Simulation summary

According to r²SCAN, AuCoZr4 (space group P4/mcc) has a states at Fermi level with spin-orbit coupling of 1.02 per eV per atom.
At the r2SCAN+rVV10 level, cubic BP(100) deposited on cubic Sc2O3(100) shows a work of separation of 2.20 J/m², a shortest distance across of 1.31 Å and an interface dipole of 2.46 eV.
At the r2SCAN+rVV10 level, NbTaCTe2 (space group P3m1) shows a mean Bader charge (Ta) of 1.60 e, a mean Bader charge (Nb) of 1.44 e, a mean Bader charge (C) of -1.95 e and a mean Bader charge (Te) of -0.55 e.
According to r2SCAN+rVV10, non-crystalline Ge–Si–Sb–Te (20 at.% Ge, 14 at.% Si, 20 at.% Sb and 46 at.% Te) (remark: a learned potential made the glass; this method failed its lab check; its conductivities tend to be low) has a Allen-Feldman thermal conductivity (100 K) of 0.126 W/(m K), a Allen-Feldman thermal conductivity (150 K) of 0.131 W/(m K), a Allen-Feldman thermal conductivity (200 K) of 0.133 W/(m K), a Allen-Feldman thermal conductivity (250 K) of 0.134 W/(m K), a Allen-Feldman thermal conductivity (400 K) of 0.136 W/(m K) and a Allen-Feldman thermal conductivity (500 K) of 0.136 W/(m K).
At the r²SCAN level, Sn6In2Ba (space group Immm) shows a mean Bader charge (Ba) of 1.28 e, a mean Bader charge (In) of 0.13 e and a mean Bader charge (Sn) of -0.26 e.
According to r²SCAN, IrRu5Nb2 (space group Pbam) has an interband ε2 (3 eV) of 28 and an interband ε2 (5 eV) of 12.
At the HSE level, C6H7Br2NO (space group P21/c) shows a calculated band gap of 5.1 eV.
According to r2SCAN+rVV10, a (102) slab of chalcopyrite BeGeAs2 has a surface energy of 1.1 J/m2.
According to r2SCAN+rVV10, LuHCl (space group R-3m) has a shear modulus of 21.4 GPa, a Young's modulus of 54.5 GPa, a Poisson ratio of 0.27, a density of 6.96 g/cm³ and a hydrostatic bulk modulus of 34.3 GPa.
According to r2SCAN shifted to the HSE06 gap, GaCsH3 (space group P-1) has a refractive index at 589 nm (at 27° from a) of 1.81, a refractive index at 589 nm (at 6° from b) of 1.85 and a refractive index at 589 nm (at 33° from c) of 1.93.
According to r²SCAN, Sc3Zn11 (space group Immm) has an elastic constant (C44) of 51.5 GPa, an elastic constant (C55) of 47.0 GPa and an elastic constant (C66) of 63.6 GPa.
At the HSE level, a Sn_Sb center in rhombohedral antimony(III) iodide (remark: further charges may be stable) shows a transition level above valence band (+1/-1) of 0.74 eV and a transition level below conduction band (+1/-1) of 1.88 eV.
According to r²SCAN, the As_C-Si_C complex in cubic diamond (carbon) has a transition level above valence band (+1/-1) of 3.95 eV.
According to r²SCAN, Sr3P4O13 (space group P-1) has an energy above hull of 0.0 meV/atom, a cohesive energy of 5.69 eV/atom and a density of 3.66 g/cm³.
According to r2SCAN with HSE06 band edges, a Ta_Mo center in AgMoO6P (space group P2_1/c) (site 4e at 0.38 0.6 0.13) has a unpaired electrons (charge 0) of 1 and a unpaired electrons (charge -1) of 0.00.
At the r2SCAN+rVV10 level, Bi4Ga2In5 (space group P-1) shows a shear modulus of 8.7 GPa, a Young's modulus of 24.2 GPa, a Poisson ratio of 0.38, a density of 8.25 g/cm³, a hydrostatic bulk modulus of 32.9 GPa and a universal anisotropy index of 0.94.